DFT (r2SCAN) run on Ba7Ir6O19 in C2/m, #12 finished: cell volume V (64 atoms) = 928.6 Å³, volume per atom = 14.51 Å³
DFT (r2SCAN) run on monoclinic Sr2ScSbO6 finished: unit cell volume (Z = 2) = 260.6 Å³